Simulation summary

formula & space group & theory & nuclear quadrupole resonance frequency of arsenic-75 [MHz] \\
\hline
monoclinic LaAsTe & P2_1/m, monoclinic & r2SCAN+D4 & 127.6 \\